Calculated properties

When orthorhombic GdMnO3 is calculated with r²SCAN+U, the spin magnetic moment of Gd is 6.85 μ_B and the spin magnetic moment of Mn is 3.35 μ_B. When orthorhombic GdFeO3 [Pnma] is calculated with vdW-DF3-opt2, the spin magnetic moment of Gd is 6.78 μ_B and the spin magnetic moment of Fe is 3.48 μ_B.